{"formula": "monoclinic Cs3LaTb2Te6", "sg": "No. 12", "xc": "r²SCAN+rVV10 shifted to the HSE06 gap", "refractive index at 589 nm (perpendicular to the ab plane)": 2.60, "refractive index at 589 nm (along b)": 2.81, "refractive index at 589 nm (along a)": 2.81}
{"formula": "tetragonal Ca2NiRh4As3", "sg": "No. 115", "xc": "DFT-r2SCAN", "states at the Fermi level [per eV per atom]": 0.51}
{"formula": "monoclinic FrCl8", "sg": "No. 12", "xc": "r²SCAN+rVV10", "states at Fermi level with spin-orbit coupling [per eV per atom]": 0.11}
{"formula": "Pd(001)/matlockite-structured LaOCl(001) interface", "xc": "r²SCAN+rVV10", "spacing [Å]": 2.29}
{"formula": "orthorhombic Cu2MgSiSe4", "sg": "No. 31", "case": "T = 300 K", "xc": "DFT-r2SCAN", "lattice thermal conductivity [W/(m K)]": 3.5, "isotopically pure lattice thermal conductivity [W/(m K)]": 3.5, "lattice thermal conductivity in 100 nm grains [W/(m K)]": 1.7, "lattice thermal diffusivity [mm²/s]": 2.0, "isochoric heat capacity [MJ/(m³ K)]": 1.74, "heat capacity weighted anharmonic linewidth percent of frequency": 2.3}
{"formula": "orthorhombic Mg3SeS2", "sg": "No. 71", "case": "T = 600 K", "xc": "DFT-r2SCAN", "frequency below which heat is carried (50%) [cm-1]": 64, "frequency below which heat is carried (90%) [cm-1]": 193}
{"formula": "monoclinic SeOF2", "sg": "No. 11", "case": "under an applied pressure of 2 GPa", "xc": "r²SCAN+D3(BJ)", "lowest optical phonon at the zone centre (negative if imaginary) [cm⁻¹]": 76.83}
{"formula": "α-SnO", "case": "sodium-vacancy pair (NaSn–VSn)", "xc": "DFT-HSE06", "binding energy (positive if they attract) (Fermi level at the valence band's top) [eV]": -0.17, "binding energy (positive if they attract) (Fermi level at mid-gap) [eV]": -0.17, "binding energy (positive if they attract) (Fermi level at the conduction band's bottom) [eV]": -0.17, "binding energy (positive if they attract) (between neutral defects) [eV]": -0.17}